Simulation summary

At the r2SCAN level, Ba4AgAuO6 in Cmcm shows a flatness of the Wulff construction of 1.164, an area fraction of the dominant facet family in the Wulff shape of 26 %, a Wulff-averaged surface energy of 0.72 J/m2, a 5 nm particle formation energy of -1.984 eV/atom and an equilibrium crystal shape (ECS) sphericity Ψ of 0.91.